- scandium bismuth telluride Sc3Bi2Te (P63/mmc, No. 194): DFT (r2SCAN) conventional cell volume (Z = 2) 320.2 Å³
- zirconium tantalum nitride ZrTaN (P4/mmm, No. 123): DFT (r2SCAN) conventional cell volume 212.7 Å³, number of formula units Z 5, volume per atom 14.18 Å³
- scandium niobium oxide ScNbO3 (Imm2, No. 44): DFT (r2SCAN) conventional cell volume 472.8 Å³, number of formula units Z 8, volume per atom 11.82 Å³
- ilmenite-type CaSnO3: DFT (r2SCAN) conventional cell volume (hexagonal axes, 30 atoms) 401.1 Å³, volume per atom 13.37 Å³